{"formula": "NaLiHgSe2", "sg": "C2/m", "xc": "r2SCAN+rVV10", "quadrupole coupling size (Li) [MHz]": 0.135, "highest NQR line (Li) [MHz]": 0.068}
{"formula": "tetragonal BeSr2Si2O7", "sg": "P-42_1m, tetragonal", "xc": "r2SCAN", "quadrupole coupling size (Be) [MHz]": 0.308, "highest NQR line (Be) [MHz]": 0.154, "field gradient Vzz (Si) [×10²¹ V/m²]": 3.51, "field gradient's asymmetry (Si)": 0.48}
{"formula": "Sr3BiMnO6", "sg": "P21/c", "xc": "r2SCAN+U", "quadrupole coupling size (Mn) [MHz]": 8.63, "highest NQR line (Mn) [MHz]": 2.54}
{"formula": "LaMgInBi3", "sg": "P21/m", "xc": "r2SCAN+rVV10", "quadrupole coupling size (Mg) [MHz]": 3.29, "highest NQR line (Mg) [MHz]": 0.981, "field gradient Vzz (In) [×10²¹ V/m²]": 15.4, "field gradient's asymmetry (In)": 0.33, "quadrupole coupling size (In) [MHz]": 287, "highest NQR line (In) [MHz]": 47.5}
{"formula": "In2HfF6", "sg": "P-3m1", "xc": "r2SCAN+rVV10", "quadrupole coupling size (Hf) [MHz]": 276, "highest NQR line (Hf) [MHz]": 59.2, "field gradient Vzz (F) [×10²¹ V/m²]": 4.83, "field gradient's asymmetry (F)": 0.24}
{"formula": "rhombohedral Ba7ScB6O18", "sg": "R-3, rhombohedral", "xc": "r2SCAN", "quadrupole coupling size (B) [MHz]": 2.57, "highest NQR line (B) [MHz]": 1.29}
{"formula": "monoclinic SnRbCsTeSe2", "sg": "C2/m, monoclinic", "xc": "r2SCAN+rVV10", "quadrupole coupling size (Rb) [MHz]": 5.24, "highest NQR line (Rb) [MHz]": 2.90, "field gradient Vzz (Sn) [×10²¹ V/m²]": -12.2, "field gradient's asymmetry (Sn)": 0.79, "field gradient Vzz (Te) [×10²¹ V/m²]": 61.2, "field gradient's asymmetry (Te)": 0.06}
{"formula": "triclinic C8H12FNO4S", "sg": "P-1, triclinic", "xc": "r2SCAN+rVV10", "quadrupole coupling size (S) [MHz]": 20.7, "highest NQR line (S) [MHz]": 10.4, "field gradient Vzz (F) [×10²¹ V/m²]": 22.6, "field gradient's asymmetry (F)": 0.09}
{"formula": "Sc4CoPd2", "sg": "R-3m", "xc": "r2SCAN", "quadrupole coupling size (Pd) [MHz]": 30.6, "highest NQR line (Pd) [MHz]": 9.16}
{"formula": "orthorhombic GaLi3Rb2O4", "sg": "Ibam, orthorhombic", "xc": "r2SCAN", "quadrupole coupling size (Ga) [MHz]": 24.8, "highest NQR line (Ga) [MHz]": 12.4, "field gradient Vzz (O) [×10²¹ V/m²]": 5.94, "field gradient's asymmetry (O)": 0.13, "quadrupole coupling size (O) [MHz]": 3.68, "highest NQR line (O) [MHz]": 1.10}
{"formula": "monoclinic Pd8MnGe2", "sg": "Cm, monoclinic", "xc": "r2SCAN", "quadrupole coupling size (Ge) [MHz]": 15.6, "highest NQR line (Ge) [MHz]": 2.43}
{"formula": "monoclinic Na2CaMgP2O8", "sg": "P2_1/c, monoclinic", "xc": "r2SCAN", "quadrupole coupling size (Mg) [MHz]": 3.75, "highest NQR line (Mg) [MHz]": 1.12}
{"formula": "La2Co2Br", "sg": "P-6m2", "xc": "r2SCAN", "quadrupole coupling size (Br) [MHz]": 34.1, "highest NQR line (Br) [MHz]": 17.1}
{"formula": "monoclinic RuK2Cs2O4", "sg": "C2/m, monoclinic", "xc": "r2SCAN", "quadrupole coupling size (K) [MHz]": 5.86, "highest NQR line (K) [MHz]": 3.08, "field gradient Vzz (Ru) [×10²¹ V/m²]": 0.95, "field gradient's asymmetry (Ru)": 0.99, "quadrupole coupling size (Ru) [MHz]": 10.6, "highest NQR line (Ru) [MHz]": 2.80}
{"formula": "CoMn2O6", "sg": "C2/m", "xc": "r2SCAN+U+rVV10", "quadrupole coupling size (Mn) [MHz]": 17.2, "highest NQR line (Mn) [MHz]": 5.15}
{"formula": "orthorhombic CrO5S", "sg": "Pnma, orthorhombic", "xc": "r2SCAN+U", "quadrupole coupling size (S) [MHz]": 2.05, "highest NQR line (S) [MHz]": 1.11}
{"formula": "tetragonal strontium magnesium fluoride (SrMgF4)", "sg": "I4_1/a, tetragonal", "xc": "r2SCAN", "quadrupole coupling size (Mg) [MHz]": 4.66, "highest NQR line (Mg) [MHz]": 1.40, "field gradient Vzz (F) [×10²¹ V/m²]": 2.72, "field gradient's asymmetry (F)": 0.32}
{"formula": "hexagonal Ca3Ba3As4P2", "sg": "P-62m, hexagonal", "xc": "r2SCAN+rVV10", "quadrupole coupling size (Ca) [MHz]": 1.25, "highest NQR line (Ca) [MHz]": 0.261, "field gradient Vzz (As) [×10²¹ V/m²]": 28.2, "field gradient's asymmetry (As)": 0.00, "quadrupole coupling size (As) [MHz]": 212, "highest NQR line (As) [MHz]": 106}
{"formula": "tetragonal Ga2CuZr", "sg": "P4/mmm, tetragonal", "xc": "r2SCAN", "quadrupole coupling size (Cu) [MHz]": 13.4, "highest NQR line (Cu) [MHz]": 6.71, "field gradient Vzz (Ga) [×10²¹ V/m²]": 8.95, "field gradient's asymmetry (Ga)": 0.43, "quadrupole coupling size (Ga) [MHz]": 37.0, "highest NQR line (Ga) [MHz]": 19.1}
{"formula": "Gd2LuSbO7", "sg": "Imma", "xc": "r2SCAN", "quadrupole coupling size (Sb) [MHz]": 136, "highest NQR line (Sb) [MHz]": 39.5}
{"formula": "tetragonal VTaAg6Se8", "sg": "P-4m2, tetragonal", "xc": "r2SCAN+rVV10", "quadrupole coupling size (V) [MHz]": 0.144, "highest NQR line (V) [MHz]": 0.031}
{"formula": "orthorhombic Ga2ZnNi", "sg": "Cmcm, orthorhombic", "xc": "r2SCAN", "quadrupole coupling size (Zn) [MHz]": 18.5, "highest NQR line (Zn) [MHz]": 5.42, "field gradient Vzz (Ga) [×10²¹ V/m²]": -4.36, "field gradient's asymmetry (Ga)": 0.36, "quadrupole coupling size (Ga) [MHz]": 18.0, "highest NQR line (Ga) [MHz]": 9.22}
{"formula": "triclinic C28H22Cl2N2", "sg": "P-1, triclinic", "xc": "r2SCAN+rVV10", "quadrupole coupling size (Cl) [MHz]": 6.08, "highest NQR line (Cl) [MHz]": 3.05}
{"formula": "orthorhombic Ni6Co2Cr", "sg": "Fmmm, orthorhombic", "xc": "r2SCAN", "quadrupole coupling size (Co) [MHz]": 18.0, "highest NQR line (Co) [MHz]": 3.83}